DFT results

| formula | space group | theory | result |
|---|---|---|---|
| Y2NiPt | Pmn21 | r²SCAN | V_zz at the Ni nucleus 2.94 ×10²¹ V/m²; electric field gradient asymmetry η at the nickel nucleus 0.97; size of the Ni NMR quadrupolar coupling C_Q 11.5 MHz; Ni NQR frequency ν_NQR (highest line) 6.59 MHz |
| MnGaRuO6 | P42nm, #102 | r²SCAN+U | V_zz at the Mn nucleus -1.19 ×10²¹ V/m²; electric field gradient asymmetry η at the manganese nucleus 0.20; size of the Mn NMR quadrupolar coupling C_Q 9.46 MHz; Mn NQR frequency ν_NQR (highest line) 2.82 MHz; V_zz at the Ga nucleus -2.11 ×10²¹ V/m²; electric field gradient asymmetry η at the gallium nucleus 0.13 |
| KSrBe2(BO3)2F | P63/m | r²SCAN | V_zz at the B nucleus 2.62 ×10²¹ V/m²; electric field gradient asymmetry η at the boron nucleus 0.00; size of the B NMR quadrupolar coupling C_Q 2.58 MHz; B NQR frequency ν_NQR (highest line) 1.29 MHz; V_zz at the O nucleus 6.52 ×10²¹ V/m²; electric field gradient asymmetry η at the oxygen nucleus 0.98 |
| C13H13NO4 | P-1 | r²SCAN+rVV10 | V_zz at the N nucleus 2.30 ×10²¹ V/m²; electric field gradient asymmetry η at the nitrogen nucleus 0.74; size of the N NMR quadrupolar coupling C_Q 1.14 MHz; N NQR frequency ν_NQR (highest line) 1.06 MHz |
| MnPt5Si | P4/mmm, #123 | r²SCAN | V_zz at the Mn nucleus 0.09 ×10²¹ V/m²; electric field gradient asymmetry η at the manganese nucleus 0.00; size of the Mn NMR quadrupolar coupling C_Q 0.738 MHz; Mn NQR frequency ν_NQR (highest line) 0.221 MHz; electric field gradient asymmetry η at the silicon nucleus 0.00 |
| SrLaCuSi3 | Fmmm, #69 | r²SCAN | V_zz at the Sr nucleus -1.24 ×10²¹ V/m²; electric field gradient asymmetry η at the strontium nucleus 0.63; size of the Sr NMR quadrupolar coupling C_Q 9.15 MHz; Sr NQR frequency ν_NQR (highest line) 1.47 MHz; V_zz at the La nucleus 1.75 ×10²¹ V/m²; electric field gradient asymmetry η at the lanthanum nucleus 0.45 |
| Sr2GaRuO6 | C2/m, #12 | r²SCAN | V_zz at the Sr nucleus -1.85 ×10²¹ V/m²; electric field gradient asymmetry η at the strontium nucleus 0.50; size of the Sr NMR quadrupolar coupling C_Q 13.6 MHz; Sr NQR frequency ν_NQR (highest line) 2.22 MHz; V_zz at the Ga nucleus -0.60 ×10²¹ V/m²; electric field gradient asymmetry η at the gallium nucleus 0.55 |
| CaLaNi2Sb2 | P63/mmc, #194 | r²SCAN | V_zz at the Ca nucleus -0.62 ×10²¹ V/m²; electric field gradient asymmetry η at the calcium nucleus 0.00; size of the Ca NMR quadrupolar coupling C_Q 0.611 MHz; Ca NQR frequency ν_NQR (highest line) 0.131 MHz; V_zz at the La nucleus -4.06 ×10²¹ V/m²; electric field gradient asymmetry η at the lanthanum nucleus 0.00 |
| Y2Ru2In | P4/mbm, #127 | r²SCAN | V_zz at the Y nucleus 6.75 ×10²¹ V/m²; electric field gradient asymmetry η at the yttrium nucleus 0.91; V_zz at the Ru nucleus -6.78 ×10²¹ V/m²; electric field gradient asymmetry η at the ruthenium nucleus 0.71; size of the Ru NMR quadrupolar coupling C_Q 75.4 MHz; Ru NQR frequency ν_NQR (highest line) 20.9 MHz |
| Rb2SnSb2Se6 | P-3, #147 | r²SCAN+rVV10 | V_zz at the Sb nucleus -24.6 ×10²¹ V/m²; electric field gradient asymmetry η at the antimony nucleus 0.00; size of the Sb NMR quadrupolar coupling C_Q 323 MHz; Sb NQR frequency ν_NQR (highest line) 96.8 MHz; V_zz at the Se nucleus -28.1 ×10²¹ V/m²; electric field gradient asymmetry η at the selenium nucleus 0.84 |
| Ca2PdSi | P21/m | r²SCAN | V_zz at the Pd nucleus -20.0 ×10²¹ V/m²; electric field gradient asymmetry η at the palladium nucleus 0.13; size of the Pd NMR quadrupolar coupling C_Q 320 MHz; Pd NQR frequency ν_NQR (highest line) 95.5 MHz; V_zz at the Si nucleus -1.72 ×10²¹ V/m²; electric field gradient asymmetry η at the silicon nucleus 0.81 |
| LaPdAg | P-62m | r²SCAN | V_zz at the La nucleus 3.07 ×10²¹ V/m²; electric field gradient asymmetry η at the lanthanum nucleus 0.09; size of the La NMR quadrupolar coupling C_Q 15.3 MHz; La NQR frequency ν_NQR (highest line) 3.27 MHz; V_zz at the Ag nucleus -5.38 ×10²¹ V/m²; electric field gradient asymmetry η at the silver nucleus 0.38 |